First-principles data

compound  symmetry  theory  result
Mg2Co3Sb  R-3m, rhombohedral  r2SCAN  field gradient Vzz (Mg) -0.83 ×10²¹ V/m²; field gradient's asymmetry (Mg) 0.00; quadrupole coupling size (Mg) 4.00 MHz; highest NQR line (Mg) 1.20 MHz; field gradient Vzz (Co) -2.93 ×10²¹ V/m²; field gradient's asymmetry (Co) 0.60
LiSn2IBr4  C2/m, monoclinic  r2SCAN+SOC  valence spin splitting 0.00 meV; valence spin splitting coefficient α 0.00 eV Å; conduction spin splitting 0.00 meV; conduction spin splitting coefficient α 0.00 eV Å